Calculations on CdHgZn3Te5 in R3m, rhombohedral with DFT (LDA) yield an average volume per atom of 30.1 A^3/atom. Calculations on Sr8In2Sn in C2/m, monoclinic with DFT (r2SCAN) yield a minimum strontium–indium bond distance d_min of 3.38 Å and a minimum strontium–tin bond distance d_min of 3.46 Å.